Calculated properties

When Y6Ge2As3Se [C2/m] is calculated with r²SCAN, the convex hull distance ΔE_hull is 47 meV atom⁻¹, the cohesive energy per atom is 5.21 eV atom⁻¹, the density of states at the Fermi level is 0.29 per eV per atom, the bare Sommerfeld coefficient is 8.3 mJ/(mol K²) and the mass per unit volume is 5.47 g/cm³. We ran r²SCAN on Au4In3Ga [P2/c] and found that its convex hull distance ΔE_hull is 49 meV atom⁻¹, its cohesive energy per atom is 3.18 eV atom⁻¹, its density of states at the Fermi level is 0.31 per eV per atom, its bare Sommerfeld coefficient is 5.92 mJ/(mol K²), its mass per unit volume is 11.92 g/cm³ and its formation energy E_f calculated with spin–orbit coupling (SOC) is -0.216 eV atom⁻¹. We ran r²SCAN on NaYCu2Sb2 [P-3m1] and found that its convex hull distance ΔE_hull is 1 meV atom⁻¹, its cohesive energy per atom is 3.63 eV atom⁻¹, its density of states at the Fermi level is 0.14 per eV per atom, its bare Sommerfeld coefficient is 1.98 mJ/(mol K²), its mass per unit volume is 5.79 g/cm³ and its formation energy E_f calculated with spin–orbit coupling (SOC) is -0.617 eV atom⁻¹. We ran r²SCAN on Sc6Al2CN [Fm-3m] and found that its convex hull distance ΔE_hull is 0.0 meV atom⁻¹, its cohesive energy per atom is 5.33 eV atom⁻¹, its density of states at the Fermi level is 0.32 per eV per atom, its bare Sommerfeld coefficient is 7.6 mJ/(mol K²) and its mass per unit volume is 3.29 g/cm³. Experiment gives LaPt (Cmcm) a Sommerfeld coefficient of 6 mJ/(mol K²) and a formation enthalpy of -199 kJ/mol, or -1.03 eV/atom (298 K, high temperature calorimetry). When LaPt [Pnma] is calculated with r²SCAN, the convex hull distance ΔE_hull is 0.0 meV atom⁻¹, the cohesive energy per atom is 6.08 eV atom⁻¹, the density of states at the Fermi level is 0.55 per eV per atom, the bare Sommerfeld coefficient is 2.60 mJ/(mol K²), the mass per unit volume is 10.98 g/cm³ and the formation energy E_f calculated with spin–orbit coupling (SOC) is -1.233 eV atom⁻¹. When MgNiCu2 [I4/mmm] is calculated with r²SCAN, the convex hull distance ΔE_hull is 99 meV atom⁻¹, the cohesive energy per atom is 3.55 eV atom⁻¹, the density of states at the Fermi level is 0.40 per eV per atom, the bare Sommerfeld coefficient is 3.76 mJ/(mol K²) and the mass per unit volume is 6.99 g/cm³. When LiGdYbS3 [C2/m] is calculated with r²SCAN, the convex hull distance ΔE_hull is 41 meV atom⁻¹, the cohesive energy per atom is 4.91 eV atom⁻¹, the density of states at the Fermi level is 0.39 per eV per atom, the bare Sommerfeld coefficient is 5.52 mJ/(mol K²), the mass per unit volume is 5.73 g/cm³ and the formation energy E_f calculated with spin–orbit coupling (SOC) is -2.157 eV atom⁻¹. We ran r²SCAN on TaFeNi2 [P4/mmm] and found that its convex hull distance ΔE_hull is 118 meV atom⁻¹, its cohesive energy per atom is 5.61 eV atom⁻¹, its density of states at the Fermi level is 0.46 per eV per atom, its bare Sommerfeld coefficient is 4.32 mJ/(mol K²), its mass per unit volume is 12.05 g/cm³ and its formation energy E_f calculated with spin–orbit coupling (SOC) is -0.136 eV atom⁻¹.